CaMgAlPN4 (P31, no. 144) was studied in r²SCAN, harmonic, where its upper-to-lower edge frequency ratio of the lowest phonon band gap (r2SCAN, 1 if no gap) equals 1.09, its vibrational zero-point energy at the r²SCAN level equals 91.4 meV per atom and its r2SCAN vibrational entropy at 298 K equals 104.8 J/(mol K).
Within PBEsol+DMFT, Ti (P6/mmm, no. 191) (-0.5% uniaxial strain along [0001]) is found to have a Sommerfeld coefficient γ of 2.230 mJ/(mol K²). In the lab, unstrained Ti (P63/mmc) shows a Sommerfeld coefficient of 3.3 mJ/(mol K²) (low temperature).
melt-quenched amorphous Ge0.38Se0.62 was studied in r²SCAN+rVV10 (remark: a learned potential made the glass), where its vibrational entropy (300 K) equals 4.76 k_B per atom and its zero-point vibrational energy (ZPVE) equals 27.9 meV per atom.
Sc2GeTe (R3m, no. 160) was studied in r²SCAN, where its E_hull equals 95 meV per atom, its cohesion energy equals 4.66 eV atom⁻¹, its DOS(E_F) equals 0.16 per eV per atom, its unrenormalized Sommerfeld coefficient γ_0 equals 1.48 mJ/(mol K²), its ρ_calc equals 5.10 g/cm³ and its formation energy E_f calculated with spin–orbit coupling (SOC) equals -1.105 eV atom⁻¹.